RbLuMgSe3 in Cmcm; r2SCAN with spin–orbit coupling; valence-band spin-splitting energy 0.00 meV; spin-splitting parameter α of the valence band 0.00 eV Å; spin-splitting energy ΔE (CB) 0.00 meV; conduction-band spin-splitting constant α 0.00 eV Å